Q: What does Boltzmann equation in r2SCAN give for Ge9O3N10 (P21/m) (temperature: 300)?
A: The mean κ_lat at room temperature obtained by solving the phonon Boltzmann equation with r2SCAN force constants is 21.92 W m⁻¹ K⁻¹, the minimum over directions of the r2SCAN lattice thermal conductivity (LTC) at room temperature is 8.41 W m⁻¹ K⁻¹, the r2SCAN anisotropy ratio (max/min) of the lattice thermal conductivity κ_L at room temperature is 5.7, the mode-averaged phonon linewidth normalized by frequency at room temperature with the r2SCAN meta-GGA is 0.4 % and the proportion of κ_L due to wave-like phonon tunnelling at room temperature (Boltzmann equation, r2SCAN) is 1.68 %.

Task: estimate the Boltzmann equation in r2SCAN result for InGeTaO6 (P42nm, No. 102) (temperature: 300).
Answer: mean κ_lat at room temperature obtained by solving the phonon Boltzmann equation with r2SCAN force constants 13.14 W m⁻¹ K⁻¹, minimum over directions of the r2SCAN lattice thermal conductivity (LTC) at room temperature 12.7 W m⁻¹ K⁻¹, max/min LTC anisotropy at room temperature (DFT-r2SCAN + BTE) 1.05, mean phonon Γ/ω at room temperature (r2SCAN BTE) 1.55 % and proportion of κ_L due to wave-like phonon tunnelling at room temperature (Boltzmann equation, r2SCAN) 4.13 %